DFT results

r²SCAN gives SrZnTi2O6 (space group C2/c, monoclinic) a highest polar LO phonon frequency of 889 cm-1.
r²SCAN predicts that PdPtAgSb (space group F-43m) has an unscreened Drude plasma energy of 6.07 eV, a lowest plasmon energy of 11.81 eV, an α_s (opaque sample) of 37 %, a visible transmittance T_vis at a film thickness of 10 nm of 31 % and an average interband dielectric loss factor ε″ over the 800–2500 nm band of 35.
r²SCAN predicts that Ba2Mn2As2O (space group C2/m, monoclinic) (remark: without LO-TO splitting) has a maximum zone-center phonon frequency (no LO-TO splitting) of 480 cm-1.
r2SCAN+U gives Bi2FePd3O8 (space group P-1, triclinic) (absolute temperature 600 K) a 3rd-order/2nd-order force ratio in percent for thermal displacements with classical statistics of 21, a four-phonon share of heat-carrying phonon scattering in per cent of 13 and a percentage contribution of tunneling to thermal conductivity of 16.
mTASK gives Mg2Zn3Te2O3 (space group P1, triclinic) a calculated band gap of 2.0 eV.
PBEsol gives HfTi2C3 (space group P3m1, trigonal) a shear modulus (VRH average) of 27.62 GPa, an E_VRH of 78.54 GPa, an elastic constant C11 of 227.2 GPa, an elastic constant C12 of 147.5 GPa and an elastic constant C13 of 130.7 GPa.
r²SCAN predicts that Ba3Mg7Zn2 (space group R-3m, rhombohedral) has a K_0 of 27 GPa.
r²SCAN predicts that CeGd3S6 (space group P21/m) has an enthalpy of formation of -2.4 eV/atom.
r²SCAN gives magnesium metaphosphate (space group C2/c, monoclinic) an average self-force constant of Mg of 163 N/m, an average self-force constant of P of 1059 N/m and an average self-force constant of O of 407 N/m.
SevenNet-0 (machine-learned potential) gives beta-berlinite (aluminum phosphate) (+1% (0001) biaxial strain) a total energy per atom referenced to zero strain of 0.972 meV per atom and a mean in-plane stress (negative in compression) of 1.071 GPa.
r2SCAN+U predicts that Sr2La2CoW2O12 (space group R-3m, rhombohedral) has an energy above hull (E_hull) of 37 meV per atom and a ρ of 7.37 g/cm^3.
r²SCAN predicts that Pd7SnP2Te2 (space group I4/mmm, tetragonal) has a Pd-4d N(E_F) per eV per Pd atom of 0.21, a Sn-5s N(E_F) per eV per Sn atom of 0.012, a Sn-5p N(E_F) per eV per Sn atom of 0.38, a P-3p N(E_F) per eV per P atom of 0.33, a Te-5s N(E_F) per eV per Te atom of 0.015 and a Te-5p N(E_F) per eV per Te atom of 0.44.
PBEsol gives LuGa2AlO6 (space group R-3, rhombohedral) an electron band mass of 0.33 m_e.
r²SCAN gives BaNiRhSb2 (space group I-4m2) a Ba-5d N(E_F) per eV per Ba atom of 0.62, a Ni-3d N(E_F) per eV per Ni atom of 0.96, a Rh-4d N(E_F) per eV per Rh atom of 0.88, a Sb-5s N(E_F) per eV per Sb atom of 0.047 and a Sb-5p N(E_F) per eV per Sb atom of 0.48.
r²SCAN predicts that BeAlVO4 (space group Pnma, orthorhombic) has a highest magnetic moment on any atom of 1.55 μ_B, a μ_0M_s of 0.00 T and an energetic preference for ferromagnetism over the lowest-lying alternative ordering of -1 meV per magnetic atom.
HSE06 + SOC gives hole-type charge carriers in Cu2ZrSeS2 (space group C2/m, monoclinic) a maximum PF/τ at 600 K of 23 ×10¹⁰ W/(m K² s) and a maximum PF/τ at 900 K of 38 ×10¹⁰ W/(m K² s).
r2SCAN+rVV10 predicts that a statistically disordered mixed crystal of HgTe0.257S0.743 (space group F-43m, cubic) has an enthalpy of mixing of 15.5 meV per atom, an interaction parameter of mixing Ω_mix of 0.162 eV per shared site, a ρ of 7.73 g/cm^3 and a (V − V_Vegard)/V_Vegard of -0.5 %.
PBEsol predicts that Pb2OSe (space group I-42d, tetragonal) has a softest optical mode frequency at q = 0 (negative if unstable) of -85.68 cm-1.
r2SCAN+rVV10 predicts that Cs2Cu2AuBr6 (space group C2/m, monoclinic) has a reflectance (λ = 450 nm) of 12 %, a reflectance (λ = 550 nm) of 12 %, a reflectance (λ = 633 nm) of 13 % and a reflectance (λ = 650 nm) of 14 %.
HSE06 predicts that KSr2TiCl8 (space group P2/m) has a calculated band gap of 2.8 eV.
r2SCAN + SOC gives SrCd2P2 (space group P-3m1, trigonal) an intrinsic Seebeck coefficient at 600 K of -486 μV K⁻¹ and an intrinsic Seebeck coefficient at 900 K of -300 μV K⁻¹.
r2SCAN+rVV10 gives K2Cr2AsSe6 (space group C2/m, monoclinic) a site-projected magnetic moment of Cr of 2.81 μ_B.
r2SCAN+U gives the (101) surface plane of alpha-manganese tetrafluoride (outermost layer 2 F (out of 3 F), subsurface F, F (out of 3 F) and Mn) an occupied surface-state energy relative to the VBM of 0.53 eV, a depth of empty surface states below the conduction band minimum of 0.36 eV and a mean of the two principal surface stresses (tension positive) of -0.1 N/m.
r²SCAN gives Sr4GeN4 (space group C2/c, monoclinic) an electron effective mass at 3° from the c axis of 0.29 m_e, an electron effective mass along [010] of 0.31 m_e and a m_e* at 3° from the (100) plane normal of 0.35 m_e.